Calculated properties

| formula | symmetry | method | result |
|---|---|---|---|
| triclinic CuAu2PO4 | No. 1 | hybrid DFT (HSE06) | volume of the unit cell 121.2 Å³; number of atoms in the cell 8; volume per atom 15.15 Å³ |
| rhombohedral TlPbIn2Br6 | No. 146 | r²SCAN+rVV10 | conventional cell volume (hexagonal axes, 30 atoms) 1093 Å³; volume per atom 36.44 Å³ |
| orthorhombic YCrFeCoC | No. 47 | PET-OMat-S (machine-learned potential) | cell volume V (5 atoms) 63.03 Å³; volume per atom 12.61 Å³ |
| tetragonal AgHS | No. 76 | r²SCANh | cell volume V 224.5 Å³; number of formula units Z 4; volume per atom 18.71 Å³ |
| trigonal YScCu2Ga2 | No. 164 | r²SCAN+SOC | cell volume 106.6 Å³; number of atoms in the cell 6; volume per atom 17.77 Å³ |
| AlB2-type ZrB2 | P6/mmm | DFT (LDA) | unit cell volume 29.64 Å³; number of atoms in the cell 3; volume per atom 9.880 Å³ |
| tetragonal In2GaAlSb4 | No. 111 | AM05 | unit cell volume (8 atoms) 258.4 Å³; volume per atom 32.30 Å³ |
| hexagonal HfZrTiN3 | No. 187 | PET-OMAD-S (machine-learned potential) | unit cell volume 129.7 Å³; number of formula units Z 2; volume per atom 10.81 Å³ |
| tetragonal BaGaSiF | No. 129 | SCAN+rVV10 | cell volume (Z = 2) 170.5 Å³ |
| tetragonal Sr4SbTe2Cl | No. 139 | TM | unit cell volume 566.0 Å³; number of formula units Z 2 |
| trigonal ZrTiNbN3 | No. 156 | DFT (PBEsol) | unit-cell volume (Z = 1) 63.13 Å³ |
| orthorhombic CaScNi2Al4 | No. 38 | DFT (r2SCAN) | conventional cell volume (16 atoms) 271.1 Å³ |
| beta-Ge3N4 | - | DFT (PBEsol) | cell volume 175.8 Å³; number of formula units Z 2 |
| hexagonal Pt2B | No. 194 | DFT (r2SCAN) | cell volume V 76.86 Å³; number of atoms in the cell 6; volume per atom 12.81 Å³ |
| InAlSeS | Cm | DFT (PBEsol) | conventional cell volume 424.5 Å³; number of formula units Z 4 |
| Cd4ZnSSe4 | R3m | Stillinger-Weber (force field) | conventional cell volume (hexagonal axes) 780.8 Å³; number of formula units Z 3 |
| orthorhombic WTiMo2S8 | No. 44 | r²SCAN+rVV10 | unit-cell volume (24 atoms) 438.7 Å³ |
| SrRh | Pnma | DFT (r2SCAN) | volume of the conventional unit cell (8 atoms) 219.2 Å³; volume per atom 27.40 Å³ |
| rhombohedral NaNbO3 | No. 160 | PBE+D3(BJ)-ATM+SOC | conventional cell volume (hexagonal axes) 188.1 Å³; number of atoms in the cell 15; volume per atom 12.54 Å³ |
| MgAlCrO4 | Imma | r²SCAN+U | unit cell volume (Z = 4) 277.5 Å³ |
| triclinic C10H23N2O2PS2 | No. 2 | r²SCAN+rVV10 | conventional cell volume (Z = 2) 789.6 Å³; volume per atom 9.870 Å³ |
| Li2MgCdP2 | P-4m2 | revTPSS | unit cell volume 109.5 Å³; number of formula units Z 1 |
| monoclinic MgCN2 | No. 12 | DFT (PBEsol) | cell volume V (Z = 2) 86.57 Å³ |
| rhombohedral CdZnAsH | No. 166 | DFT (r2SCAN) | conventional cell volume (hexagonal axes) 398.8 Å³; number of formula units Z 6; volume per atom 16.62 Å³ |